DFT-r2SCAN run on CaNi2In (Pmma) finished: ΔE_hull = 7 meV/atom, cohesive energy Ec = 3.73 eV atom⁻¹, DOS(EF) = 0.68 per eV per atom, Sommerfeld constant without mass enhancement = 6.44 mJ/(mol K²), density ρ = 6.31 g cm⁻³
r2SCAN+rVV10 run on Hf0.79Y0.21O1.676N0.146 glass (remark: a learned potential made the glass) finished: phonon entropy Sph (T = 300 K) = 2.50 k_B per atom, zero-point energy = 65.5 meV/atom
DFT-r2SCAN run on amorphous Co37Fe30P22Nb11 (remark: a learned potential made the glass) finished: phonon entropy Sph (T = 300 K) = 3.45 k_B per atom, zero-point energy = 39.9 meV/atom
DFT-r2SCAN run on CaPd3In2 (P63/mmc) finished: vibrational entropy S_vib at T = 50 K = 33.6 J/(mol K), vibrational entropy S_vib at T = 100 K = 96.0 J/(mol K), vibrational entropy S_vib at T = 200 K = 185.4 J/(mol K), vibrational entropy S_vib at T = 298 K = 242.4 J/(mol K), vibrational entropy S_vib at T = 600 K = 345.0 J/(mol K), vibrational entropy S_vib at T = 1000 K = 421.2 J/(mol K)
DFT-r2SCAN run on Zr4Nb2C3Sb3 (C2/c) finished: ΔE_hull = 51 meV/atom, cohesive energy Ec = 6.28 eV atom⁻¹, DOS(EF) = 0.48 per eV per atom, Sommerfeld constant without mass enhancement = 13.7 mJ/(mol K²), density ρ = 7.62 g cm⁻³, formation energy with SOC = -0.767 eV atom⁻¹
r2SCAN+rVV10, harmonic run on Ba10CuB5N12 (C2/m) finished: zero-point energy (r2SCAN) = 65.6 meV/atom, r2SCAN vibrational entropy at 298 K = 851 J/(mol K)
PBEsol+DMFT run on ScZrIrCo (F-43m) finished: Sommerfeld coefficient = 14.660 mJ/(mol K²)
DFT-r2SCAN run on Ti5RhPd4 (P4/mmm) finished: ΔE_hull = 28 meV/atom, cohesive energy Ec = 5.12 eV atom⁻¹, DOS(EF) = 0.88 per eV per atom, Sommerfeld constant without mass enhancement = 20.7 mJ/(mol K²), density ρ = 8.32 g cm⁻³
DFT-r2SCAN run on Nb15W (Cmmm) finished: ΔE_hull = 5 meV/atom, cohesive energy Ec = 6.53 eV atom⁻¹, DOS(EF) = 1.29 per eV per atom, Sommerfeld constant without mass enhancement = 48.5 mJ/(mol K²), density ρ = 9.17 g cm⁻³, formation energy with SOC = 0.000 eV atom⁻¹
PBEsol+DMFT run on CoAuSn4 (P4/mmm) finished: Sommerfeld coefficient = 7.656 mJ/(mol K²)
DFT-r2SCAN run on Ba2CuO2Se (P4/mmm) finished: CV at 50 K = 45.0 J/(mol K), CV at 100 K = 89.4 J/(mol K), CV at 200 K = 125.4 J/(mol K), CV at 298 K = 137.4 J/(mol K), CV at 600 K = 146.4 J/(mol K), CV at 1000 K = 148.2 J/(mol K)
PBEsol+DMFT run on HfZrNi4Al2 (P-6m2) finished: Sommerfeld coefficient = 15.448 mJ/(mol K²)
DFT-r2SCAN run on TiIrAl5 (P4/mmm) finished: ΔE_hull = 35 meV/atom, cohesive energy Ec = 4.86 eV atom⁻¹, DOS(EF) = 0.40 per eV per atom, Sommerfeld constant without mass enhancement = 6.58 mJ/(mol K²), density ρ = 5.51 g cm⁻³, formation energy with SOC = -0.598 eV atom⁻¹
PBEsol+DMFT run on Mo2N (dimolybdenum nitride) (P42/mnm) finished: Sommerfeld coefficient = 6.627 mJ/(mol K²)
PBEsol+DMFT run on Hf2Rh (P-3m1) finished: Sommerfeld coefficient = 9.852 mJ/(mol K²); vs measured: Hf2Rh (Ti2Ni type, Fd-3m): Sommerfeld coefficient 8.37 mJ/(mol K²) (annealed 2 h at 1300 °C, low-temperature specific heat)
r2SCAN+rVV10 run on Ag2Cl3 (C2/c) finished: ΔE_hull = 6 meV/atom, cohesive energy Ec = 2.69 eV atom⁻¹, DOS(EF) = 0.58 per eV per atom, Sommerfeld constant without mass enhancement = 6.85 mJ/(mol K²), density ρ = 4.78 g cm⁻³